crystal, symmetry, case, functional, result
P63/mmc SrCuAs(0001) on Pnma BiF3(100), -, -, r2SCAN+rVV10, work of separation 2.33 J/m²; shortest distance across 2.21 Å; interface dipole -3.23 eV
cubic AuCuSb, "F-43m, #216", on the lattice of AuSnSb, PBEsol, lowest optical phonon at the zone centre (negative if imaginary) -54.91 cm⁻¹
orthorhombic BaCo2Sn8, "Cccm, #66", -, r²SCAN, quadrupole coupling size (Co) 18.6 MHz; highest NQR line (Co) 3.78 MHz
tetragonal Cd3BeTe4, "I-42m, #121", tellurium-site vacancy (V_Te), HSE06, transition level above valence band (+2/0) 0.86 eV; transition level below conduction band (+2/0) 1.21 eV; transition level above valence band (0/-2) 1.85 eV; transition level below conduction band (0/-2) 0.21 eV